Calculated properties

When SrCa2Si3O9 (P-1, no. 2) is calculated with r2SCAN meta-GGA, the bulk over shear modulus is 1.75, the longitudinal sound speed is 6.57 km/s, the transverse sound speed is 3.75 km/s, the mean sound speed is 4.16 km/s, the Debye temperature is 530 K and the minimum lattice thermal conductivity is 1.4 W/(m K).